Computed values

compound & space group & functional & result \\
\hline
La3Ni2 & R-3c & DFT (r2SCAN) & cell volume (hexagonal axes, Z = 6) 815.1 Å³ \\
lutetium nickel borocarbide & I4/mmm & PET-OMat-S (machine-learned potential) & volume of the unit cell 126.3 Å³; number of formula units Z 2 \\
YCuSTe & R-3m & DFT (PBEsol) & unit cell volume (hexagonal axes, Z = 6) 545.8 Å³ \\
PtNi2Te3Se3 & R3 & rev-vdW-DF2 & unit cell volume (hexagonal axes, 27 atoms) 567.1 Å³ \\
SnSe2 & Pmc21 & HSE06+D3 & volume of the unit cell (6 atoms) 172.7 Å³ \\
Nb2Fe3Pt3 & Pmmm & DFT (r2SCAN) & unit cell volume 114.4 Å³; number of formula units Z 1 \\
Cs2PbZn2Se4 & C2/m & r²SCAN+rVV10 & unit cell volume 542.3 Å³; number of formula units Z 2 \\
BaSF & Cmce & DFT (r2SCAN) & volume of the conventional unit cell 571.2 Å³; number of formula units Z 8 \\
Ca2MgO3 & P2_1/m & DFT (r2SCAN) & unit cell volume 147.5 Å³; number of atoms in the cell 12 \\
La3Au9In2 & Immm & DFT (r2SCAN) & volume of the conventional unit cell (28 atoms) 629.4 Å³ \\
Zr2HfO6 & I4/mmm & BLYP & volume of the conventional unit cell (18 atoms) 205.4 Å³ \\
Heusler TaNi2Al & - & AM05 & unit cell volume 207.0 Å³; number of formula units Z 4; volume per atom 12.93 Å³ \\